Calculated properties

Formula & Symmetry & Case & Theory & Remark & Formation energy [eV per atom] & measured \\
\hline
tetragonal BaO$_2$ & No. 139 & - & r2SCAN0 & - & -2.1 & formation enthalpy -634.3 kJ/mol (single crystal, 298 K) \\
In0.633Ru0.367Sb & F-43m & random alloy & r2SCAN+rVV10 & The cell didn't keep the structure that is given, since its atoms moved up to 1.9 Å from their sites and it was strained by 8%, so its values are those of a distorted form & 0.0 & - \\
Sc-Ir-Zn compound Sc$_2$IrZn & No. 225 & - & PBEsol & - & -0.7 & - \\
zinc aluminum sulfide ZnAl$_2$S$_4$ & No. 9 & - & r2SCAN & - & -1.1 & - \\
In6PAs4Sb & P3m1 & - & r2SCAN & - & -0.3 & - \\
AsBBaIr$_2$ & No. 107 & - & r2SCAN-L & doubtful: it includes the strain energy of another functional's geometry & -0.6 & - \\
Ba-Mg compound Ba$_2$Mg & No. 139 & - & PET-MAD-S 1.6 (machine-learned potential) & - & 0.0 & - \\
β-CN$_2$Sr & - & - & rVV10 & - & -0.9 & CN2Sr (phase not stated): formation enthalpy -72.5 kcal/mol (298 K) \\
nickel tin oxide Ni$_3$SnO$_5$ & No. 29 & - & r2SCAN+U+rVV10 & - & -1.4 & - \\
Sc6O5N & C2/m & - & r2SCAN & - & -3.0 & - \\
calcium lead oxide CaPbO$_2$ & No. 15 & - & r2SCAN & - & -2.1 & - \\
AgAlSSe$_3$Zn$_2$ & No. 8 & - & PBEsol & - & -0.7 & - \\
strontium palladium zinc antimonide Sr$_2$Pd$_4$ZnSb$_3$ & No. 115 & - & r2SCAN & - & -0.8 & - \\
Zr2FePtBi2 & I-42d & - & r2SCAN & - & -0.5 & - \\
La-In compound La$_3$In$_4$ & No. 71 & - & r2SCAN & - & -0.6 & - \\
AlCdGaSe$_2$Te$_2$ & No. 5 & - & LDA & doubtful: it includes the strain energy of another functional's geometry & -0.5 & - \\